According to GGA-PBEsol, Ir₃Ru₂ (#139) has a unit cell volume (10 atoms) of 137.7 Å³ and a volume per atom of 13.77 Å³. According to HSE06+D3, Sb₂Se₃ (#164) has a volume of the unit cell (5 atoms) of 130.2 Å³. At the r²SCAN level, LaY₃Ru (#8) shows a unit cell volume of 588.2 Å³, a number of atoms in the cell of 20 and a volume per atom of 29.41 Å³. At the MACE-MPA-0 (machine-learned potential) level, SrNiGe₃ (#42) shows a cell volume V of 393.2 Å³ and a number of formula units Z of 4. According to r²SCAN, In₃Ga₂Al₂Sb₇ (#160) has a unit cell volume (hexagonal axes, Z = 3) of 1331 Å³. At the GGA-PBEsol level, Zn₂Si₂PSb₂As (#5) shows a unit-cell volume of 374.5 Å³ and a number of formula units Z of 2. At the GFN1-xTB (tight binding) level, MoWZr2S8 (P3m1) (remark: doubtful: it relaxed to a cell whose proportions differ from the given one's by over 8%) shows a unit cell volume of 230.9 Å³ and a number of atoms in the cell of 12. At the r2SCAN+D3(BJ) level, BiIn₂SbTe₆ (#6) shows a conventional cell volume of 326.5 Å³ and a number of formula units Z of 1.